Simulation summary

TlGd(SeO₄)₂ (P3̄m1, no. 164) / r2SCAN meta-GGA / Curie Weiss temperature -0.64 K
Cs₂IrOCl₅ (Cmcm, no. 63) / r2SCAN+rVV10 / mean Bader charge (Cs) 0.88 e / mean Bader charge (Ir) 1.51 e / mean Bader charge (O) -0.57 e / mean Bader charge (Cl) -0.54 e
RuC4O4 (Ibam) / r2SCAN and r2SCAN+rVV10 / electronic permittivity 3.57 / ionic permittivity 2.87 / refractive index 1.89 / birefringence 0.406 / reflectance below the gap 0.095 / electronic polarisability 14.9 Å³ per formula unit
CaMgNp2O8 (Cmmm) / r2SCAN+U / net moment 0.00 μB per atom
C₈H₁₆CuN₂O₅ (Pmmn, no. 59) / r2SCAN+rVV10 (remark: has imaginary modes; without LO-TO splitting) / top optical phonon 3404 cm⁻¹
Ag2SnTe2Se (Cmc21), N on Te's site / r2SCAN+rVV10 with HSE06 band edges / transition level above valence band (0/-1) 0.08 eV / transition level below conduction band (0/-1) 0.45 eV
CaC2-type barium dioxide / PBE0 / electronic permittivity 3.21
Bi₂Mg₈Te₅ (P3m1, no. 156) / r2SCAN+rVV10 / net moment 0.00 μB per atom